DFT results

When Cu3Au-type Pt3Pb is calculated with vdW-DF, the unit cell volume (Z = 1) is 75.51 Å³. We ran r²SCAN on Cu4ScInAl2S4Se4 (space group C2, No. 5) and found that its volume of the conventional unit cell is 679.7 Å³ and its number of atoms in the cell is 32. We ran r²SCAN on CaLu2ZrN4 (space group Fmm2, No. 42) and found that its conventional cell volume (32 atoms) is 425.9 Å³. We ran PBE on Sr2ZnSn2OS6 (space group P-421m, No. 113) and found that its conventional cell volume (24 atoms) is 614.4 Å³. We ran r²SCAN on Pd6BP (space group P-31c, No. 163) and found that its volume of the conventional unit cell (Z = 2) is 230.7 Å³. We ran MACE-MPA-0 (machine-learned potential) on Sc2TaNbO8 (space group C222, No. 21) and found that its cell volume V is 326.2 Å³ and its number of formula units Z is 2. We ran r2SCAN+D3(BJ)+SOC on ZrTi2AgN (space group P4/mmm, No. 123) and found that its volume of the conventional unit cell (Z = 1) is 75.55 Å³. When W3C2 (space group R-3c, No. 167) is calculated with r²SCAN, the unit cell volume (hexagonal axes, 30 atoms) is 351.0 Å³ and the volume per atom is 11.70 Å³. We ran HSE06 on Sc3BC3 (space group P4/mmm, No. 123) and found that its unit cell volume (Z = 1) is 86.31 Å³ and its volume per atom is 12.33 Å³. We ran PBEsol on Lu3Si5N9O (space group Pbcm, No. 57) and found that its unit cell volume (Z = 4) is 830.0 Å³. We ran PBEsol on LaYRh2 (space group Pm, No. 6) and found that its unit-cell volume is 85.96 Å³ and its number of atoms in the cell is 4. We ran r²SCAN on Na4HgPu3S8 (space group R-3m, No. 166) and found that its unit-cell volume (hexagonal axes, Z = 3) is 1113 Å³ and its volume per atom is 23.18 Å³. We ran r2SCANh on AlSbTe (space group I-4m2, No. 119) and found that its unit-cell volume is 1056 Å³, its number of atoms in the cell is 24 and its volume per atom is 43.99 Å³. We ran MACE-MPA-0 (machine-learned potential) on alumotantite (AlTaO4) and found that its cell volume V is 247.9 Å³ and its number of atoms in the cell is 24. We ran r2SCAN+rVV10 on Ni4Bi2S (space group P-1, No. 2) and found that its cell volume V (56 atoms) is 961.5 Å³. We ran HISS on MoNiCu (space group I4mm) and found that its conventional cell volume is 74.09 Å³ and its number of formula units Z is 2.